Simulation summary

compound, symmetry, case, theory, remark, result
FeCoPtNi, Pmmm, +1% uniaxial strain along [010], PET-OMat-S (machine-learned potential), -, volume 12 Å³/atom
NaGd2F7, R-3m, -, r²SCAN shifted to the HSE06 gap, -, onset of direct absorption at 1 per μm 9.06 eV; computed onset above band gap 0.16 eV; onset of direct absorption at 10 per μm 9.74 eV; direct absorption at 589 nm 0.00 per μm; efficiency of an ideal solar cell 0.5 μm thick by direct absorption 0.0 %
HfP4S12, No. 88, -, r²SCAN, -, nearest neighbours (P–S) 1.99 Å; nearest neighbours (Hf–S) 2.66 Å
RhZrMg, No. 62, -, r²SCAN, -, states at the Fermi level per eV per atom of its element (Zr 4d) 0.86; states at the Fermi level per eV per atom of its element (Rh 4d) 0.35
CrCuBaF7, No. 5, -, HSE06, -, sizes of the largest moments within atomic spheres (Cr) 2.39 μB; sizes of the largest moments within atomic spheres (Cu) 0.81 μB
Mg2GeO4, Imma, at 300 K, r²SCAN, -, lattice thermal conductivity 20 W/(m K); isotopically pure lattice thermal conductivity 21 W/(m K); lattice thermal conductivity in 100 nm grains 10 W/(m K); lattice thermal diffusivity 7.2 mm²/s; isochoric heat capacity 2.85 MJ/(m³ K); heat capacity weighted anharmonic linewidth percent of frequency 1.2
SrMnTaO5, C2/c, -, r²SCAN+U, -, net magnetic moment 0.0 μB/atom
ZrNi2Al5, I4/mmm, -, r²SCAN, -, elastic constant (C11) 256 GPa; elastic constant (C12) 56.9 GPa; elastic constant (C13) 79.6 GPa; elastic constant (C33) 235 GPa; elastic constant (C44) 106 GPa; elastic constant (C66) 89.6 GPa
"PbTiO3/NaTa0.5Sb0.5O3, pseudomorphic on GdScO3(001)", -, -, a dielectric-dependent hybrid + SOC, -, hole barrier from the first layer into the second 1.57 eV; computed first layer's gap 2.42 eV; computed second layer's gap 4.88 eV
amorphous In36Zn36Sn28 oxide, -, -, r²SCAN+rVV10, a learned potential made the glass, electronic dielectric constant 4.40; static dielectric constant 15.0
amorphous Ta57Nb25Ti18 oxide, -, -, r²SCAN, a learned potential made the glass, static dielectric constant 21.582
C13H21ClO4, No. 2, -, HSE06, -, computed band gap 5.5 eV
Sc3S4, No. 12, -, r²SCAN, "metallic, and in good metals electrons carry most of the heat", electronic thermal conductivity by Wiedemann Franz at 300 K 22 W/(m K); bulk over shear modulus 1.83; longitudinal sound speed 6.62 km/s; transverse sound speed 3.72 km/s; mean sound speed 4.14 km/s; Debye temperature 450 K; minimum lattice thermal conductivity 1.0 W/(m K)
RuPtNiSi3, R3m, -, r²SCAN, -, lowest optical phonon at the zone centre (negative if imaginary) 75.16 cm⁻¹
Ba6Sb2AsI3, No. 12, -, r²SCAN+rVV10, -, energy above hull 3 meV/atom; cohesive energy 3.89 eV/atom; density 4.80 g/cm³; formation energy with spin-orbit coupling -1.690 eV/atom
PtCs2Br2F4, No. 139, -, r²SCAN+rVV10, -, formation energy -2.0 eV/atom